Computed values

| Crystal | Space group | Theory | Result |
|---|---|---|---|
| CdZnTe2 (cadmium zinc telluride) | P3m1, trigonal | PET-MAD-S 1.6 (machine-learned potential) | unit cell volume 127.0 Å³; number of formula units Z 1; volume per atom 31.76 Å³ |
| Pt2Ga3 intermetallic | P-3m1, trigonal | optB86b-vdW | unit cell volume 83.40 Å³; number of formula units Z 1 |
| I-aurous bromide | I41/amd, tetragonal | PBE+D3(BJ) | unit cell volume (16 atoms) 450.4 Å³ |
| BaPdO3 (barium palladium oxide) | C2/m, monoclinic | DFT (PBEsol) | volume of the conventional unit cell (Z = 4) 292.4 Å³ |
| Ni(OH)2 | Pmn21 | r2SCAN meta-GGA | unit cell volume 73.80 Å³; number of formula units Z 2 |
| HfTi3Ge4Si4 | C2, monoclinic | PET-OMat-S (machine-learned potential) | cell volume 376.6 Å³; number of atoms in the cell 24 |
| CsHf6N8 (cesium hafnium nitride) | P-3m1, trigonal | r2SCAN+rVV10 | cell volume 455.4 Å³; number of formula units Z 2 |
| V3Se4Te2 | P-6m2, hexagonal | r2SCAN+D3(BJ) | conventional cell volume 204.2 Å³; number of formula units Z 1; volume per atom 22.69 Å³ |
| AlSb (aluminium antimonide) | P4/mmm, tetragonal | LAK | volume of the conventional unit cell 150.7 Å³; number of atoms in the cell 6 |
| LiCl | Pm-3m | DFT-LDA | volume of the conventional unit cell (2 atoms) 32.07 Å³ |
| antiferrodistortive strontium titanium trioxide | - | SevenNet-l3i5 (machine-learned potential) | volume of the conventional unit cell 245.0 Å³; number of atoms in the cell 20 |
| BaPb2Hf3O9 (barium lead hafnium oxide) | Cmmm, orthorhombic | r2SCAN meta-GGA | cell volume V (Z = 2) 423.8 Å³ |